Computed values

Hf2NbTiO8 (space group P-4m2)
functional: GGA-PBEsol
net magnetic moment: 0.00 μB per formula unit

tetragonal AgCu2SbSe4 (space group #121)
functional: r²SCAN+rVV10
net magnetic moment: 0.00 μB per formula unit

Cs2NiIrO6 (space group P-3m1)
functional: r2SCAN meta-GGA
magnetic moment per formula unit: 0.00 μB

monoclinic barium nickel arsenide (Ba3Ni3As4) (space group #12)
functional: r2SCAN meta-GGA
remark: the magnetic order is undecided
total spin moment: 0.17 μB per formula unit